## Ni$_3$Ge$_5$Si(0001) (P3m1)
RPBE results
CO adsorption energy (RPBE): -0.39 eV

## platinum silicide Pt$_4$Si (Cmmm), (010) surface plane, slab: large
RPBE results
CO adsorption energy (RPBE): -1.275 eV